Simulation summary

crystal & space group & theory & result \\
\hline
HfTe & I4_1md & LDA & unit-cell volume (8 atoms) 180.0 Å³; volume per atom 22.50 Å³ \\
CsTlAs2F12 & P-1 & PBE & unit cell volume (Z = 1) 284.7 Å³; volume per atom 17.80 Å³ \\
Mo3Ir2Ni & P-6m2 & PET-OMat-S (machine-learned potential) & unit-cell volume (Z = 1) 87.07 Å³ \\
Ge4As2Te7 & R-3m & r2SCAN+rVV10 & cell volume (hexagonal axes, 39 atoms) 1059 Å³ \\
Fe2Co3 & I4/mmm & PBE & unit-cell volume (10 atoms) 113.7 Å³ \\
Ta8Fe & I4/mmm & r2SCAN & unit cell volume 310.7 Å³; number of formula units Z 2; volume per atom 17.26 Å³ \\
ZnAl2SeTe3 & P1 & PBEsol & unit-cell volume 198.3 Å³; number of atoms in the cell 7 \\
SiGe & Fmmm & PET-OMAD-S (machine-learned potential) & cell volume V 359.9 Å³; number of atoms in the cell 16 \\
rock-salt SrSe & Fm-3m & PBEsol & volume of the conventional unit cell 239.0 Å³; number of formula units Z 4; volume per atom 29.88 Å³ \\
Fe9Be9AlSi8 & I4mm & r2SCAN & cell volume (54 atoms) 520.0 Å³ \\
AgMgGe22O46 & P-1 & r2SCAN & unit cell volume (Z = 1) 684.6 Å³ \\
FeZrTe & F-43m & r2SCAN+rVV10 & unit cell volume (Z = 4) 220.1 Å³; volume per atom 18.34 Å³ \\
UPoO & P4/nmm & r2SCAN & cell volume (6 atoms) 148.2 Å³ \\
TaGe2 & C2/m & r2SCAN & unit-cell volume (12 atoms) 213.5 Å³; volume per atom 17.79 Å³ \\
TlI7 & P-1 & r2SCAN+rVV10 & conventional cell volume 680.5 Å³; number of formula units Z 2; volume per atom 42.53 Å³ \\
YNi3Si2 & P6/mmm & BEEF-vdW & unit-cell volume 84.84 Å³; number of atoms in the cell 6; volume per atom 14.14 Å³ \\
K2TlPO4 & I-42m & SevenNet-l3i5 (machine-learned potential) & conventional cell volume 296.6 Å³; number of atoms in the cell 16 \\
Sc3CuO & Pm-3m & HSE06 & volume of the conventional unit cell 81.61 Å³; number of atoms in the cell 5; volume per atom 16.32 Å³ \\
YIn2N3 & R3m & r2SCAN & unit cell volume (hexagonal axes, 18 atoms) 279.0 Å³; volume per atom 15.50 Å³ \\
ZnIn2Se4 & I-4 & LDA & unit-cell volume (Z = 2) 360.2 Å³; volume per atom 25.73 Å³ \\
FrNa2AsS4 & I-42m & r2SCAN & unit cell volume (Z = 2) 466.9 Å³ \\
AuGaTe2 & I-42d & r2SCAN & unit cell volume (16 atoms) 481.1 Å³ \\
TiSi2O6 & C2 & PET-OMAD-S (machine-learned potential) & unit-cell volume 267.6 Å³; number of atoms in the cell 18 \\
HfSiSe & P4/nmm & r2SCAN & cell volume 115.7 Å³; number of formula units Z 2; volume per atom 19.28 Å³ \\
Ga2O3 & P-3m1 & PET-OMat-S (machine-learned potential) & cell volume V (5 atoms) 59.55 Å³ \\
gray tin (Sn) & - & PBEsol & unit cell volume 279.9 Å³; number of atoms in the cell 8; volume per atom 34.99 Å³ \\
BeGeAs2 & I-42d & r2SCAN+rVV10 & cell volume 313.4 Å³; number of atoms in the cell 16; volume per atom 19.59 Å³ \\
La3Te4 & I-43d & r2SCAN & volume of the conventional unit cell (28 atoms) 916.7 Å³ \\
La2RhPd & Amm2 & PET-OMat-S (machine-learned potential) & unit cell volume 198.9 Å³; number of atoms in the cell 8 \\
Y3Os3Ga8 & Pm-3m & r2SCAN & cell volume (Z = 1) 262.1 Å³ \\
SrCaPt & Pnma & r2SCAN & unit cell volume 340.4 Å³; number of atoms in the cell 12; volume per atom 28.37 Å³ \\
Ti8ZnC4 & C2/m & r2SCAN & unit-cell volume 347.4 Å³; number of atoms in the cell 26 \\